Ra2PbF6 (Immm) | r2SCAN meta-GGA | Pb 6s orbital occupancy per atom 1.9 | centre of gravity of the occupied Pb 6s states with respect to the top of the valence band -4.34 eV | Pb 6p orbital occupancy per atom 0.7 | centre of gravity of the occupied Pb 6p states with respect to the top of the valence band -2.78 eV | F 2p orbital occupancy per atom 5.8 | centre of gravity of the occupied F 2p states with respect to the top of the valence band -1.98 eV
orthorhombic GaAlS<sub>3</sub> (Pnma) | r2SCAN meta-GGA | Ga 4s orbital occupancy per atom 0.9 | centre of gravity of the occupied Ga 4s states with respect to the top of the valence band -7.14 eV | Ga 4p orbital occupancy per atom 1.7 | Al 3p orbital occupancy per atom 1.7 | S 3p orbital occupancy per atom 4.6 | centre of gravity of the occupied S 3p states with respect to the top of the valence band -2.24 eV
monoclinic Zn<sub>3</sub>AsAt<sub>3</sub> (Pm) | r²SCAN+rVV10 | Zn 3d orbital occupancy per atom 10 | centre of gravity of the occupied Zn 3d states with respect to the top of the valence band -6.68 eV | As 4s orbital occupancy per atom 1.8 | centre of gravity of the occupied As 4s states with respect to the top of the valence band -10.36 eV | As 4p orbital occupancy per atom 4.6 | centre of gravity of the occupied As 4p states with respect to the top of the valence band -1.91 eV
rhombohedral Sc<sub>3</sub>MgAu<sub>4</sub> (R-3m) | r2SCAN meta-GGA | Sc 3d orbital occupancy per atom 1.9 | occupied Sc 3d band center relative to the Fermi level -2.52 eV | Au 5d orbital occupancy per atom 9.6 | occupied Au 5d band center relative to the Fermi level -5.19 eV